Computed values

crystal & space group & theory & result \\
\hline
Sn$_5$S$_8$Se$_2$ & #12 & PET-MAD-S 1.6+D3(BJ) (machine-learned potential) & unit-cell volume 707.4 Å³; number of formula units Z 2; volume per atom 23.58 Å³ \\
Mg$_4$SSe$_2$Te & #156 & GGA-PBEsol & volume of the conventional unit cell 214.6 Å³; number of atoms in the cell 8 \\
AgCuAu2 & Pmm2 & r2SCAN+rVV10 & unit cell volume (4 atoms) 63.26 Å³ \\
TaRhNi$_2$ & #123 & PET-OMat-S (machine-learned potential) & unit-cell volume 52.83 Å³; number of formula units Z 1 \\
Li$_2$(N$_3$)Br & #115 & GGA-PBE & unit cell volume 111.0 Å³; number of formula units Z 1 \\
HfNbIn & I4mm & r2SCAN+D3(BJ) & cell volume V (6 atoms) 120.7 Å³ \\
VCuGa$_2$ & #123 & HSE06 hybrid DFT & cell volume V 53.83 Å³; number of atoms in the cell 4; volume per atom 13.46 Å³ \\
CrB-type strontium monosilicide & #63 & r2SCAN meta-GGA & cell volume V 221.5 Å³; number of formula units Z 4 \\
thortveitite-type dicalcium diarsenate & - & r2SCAN meta-GGA & unit cell volume 316.6 Å³; number of atoms in the cell 22; volume per atom 14.39 Å³ \\
Ag$_2$CS$_3$ & #11 & r2SCAN meta-GGA & unit cell volume 251.2 Å³; number of formula units Z 2; volume per atom 20.93 Å³ \\
Sc5Sn3 & P63/mcm & r2SCAN meta-GGA & unit-cell volume (16 atoms) 374.6 Å³ \\
BiSbSe$_3$ & #160 & DFT-LDA & cell volume (hexagonal axes, Z = 3) 392.2 Å³; volume per atom 26.14 Å³ \\